DFT results

We ran r2SCAN on the tetragonal GaAlTeO6 (101) surface (#102) (outermost layer O, subsurface Ga, O, O and Te, from the bulk band edges) and found that its CBM depth below vacuum is 4.85 eV.

We ran r2SCAN+D3(BJ) on a sheet of berndtite (SnS2) (#164) (thickness of 3 layers) and found that its CBM depth below vacuum is 5.13 eV. Experimentally, SnS2 (P-3m1) has a surface electron affinity of 4.24 eV.

We ran HSE06 on the CaNiSi2O6 clinopyroxene (110) surface (outermost layer O (out of SiO2), subsurface SiO (out of SiO2) and O, from the bulk band edges) and found that its CBM depth below vacuum is 2.76 eV.

We ran PBEsol on a neutral sulfur vacancy (VS) (next to 1 Pt and 2 Sn) in a sheet of Sn2PtS6 (supercell size: 27 atoms) (remark: doubtful) and found that its CBM depth below vacuum is 4.84 eV.

We ran HSE06 on the monoclinic PdSe2 (001) surface (outermost layer Se, subsurface Pd, from the bulk band edges) and found that its CBM depth below vacuum is 5.06 eV. When PdSe2 (Pbca) is measured, the surface electron affinity is 4.35 eV (nanostructure, 10.5 nm thick nanosheet).

When a sheet of ordered Hf0.8Zr0.2Se2 (in-plane strain: +0.75%, biaxial) is calculated with PBEsol, the CBM depth below vacuum is 5.05 eV.

We ran HSEsol on a (110) film of CdSnSb2 (≈14 Å thick, Sb → As substitution at the outermost Sb sites) and found that its CBM depth below vacuum is 4.32 eV.

When the orthorhombic Ag2SiO3 (011) surface (#19) (outermost layer a half-occupied layer of Ag, subsurface Ag, from the bulk band edges) is calculated with r2SCAN, the CBM depth below vacuum is 4.42 eV.